Simulation summary

Na$_{2}$SrTeI$_{2}$ (Ibam), (110) surface plane, against: InP by r²SCAN+rVV10 → VBM depth below vacuum (semi-local functional) 4.98 eV, surface electron affinity (semilocal DFT) 1.80 eV
PrMnO$_{4}$ (P2$_{1}$/c), (110) surface plane, against: Si by r²SCAN+rVV10 (remark: about 0.4 eV more on a face of like energy; 4f levels left out) → VBM depth below vacuum (semi-local functional) 6.04 eV, surface electron affinity (semilocal DFT) 4.68 eV
CsTbBr4 (P-1), (010) surface, against: Si by r²SCAN+rVV10 (remark: about 0.7 eV more on a face of like energy; 4f levels left out) → VBM depth below vacuum (semi-local functional) 6.85 eV, surface electron affinity (semilocal DFT) 2.65 eV
Bi$_{4}$ThO$_{12}$ (P$\bar{3}$1m), (0001) surface plane by r²SCAN+rVV10 → VBM depth below vacuum (semi-local functional) 9.14 eV, surface electron affinity (semilocal DFT) 7.60 eV
CaAl$_{2}$S$_{4}$ (P$\bar{3}$m1), (0001) surface plane by r²SCAN+rVV10 → VBM depth below vacuum (semi-local functional) 5.65 eV, surface electron affinity (semilocal DFT) 3.37 eV